Computed values

crystal; symmetry; theory; result
ZrAuCuSn; Pmmm; PET-OMat-S (machine-learned potential); volume of the unit cell (4 atoms) 74.96 Å³
Sr2P2O7; C2/m; SevenNet-0+D3(BJ) (machine-learned potential); "unit-cell volume 325.8 Å³; number of atoms in the cell 22"
SiGe; Amm2; r²SCAN; "unit cell volume 343.4 Å³; number of formula units Z 8; volume per atom 21.46 Å³"
MgVO2; C2/m; r²SCAN+U; "unit-cell volume 465.6 Å³; number of atoms in the cell 48"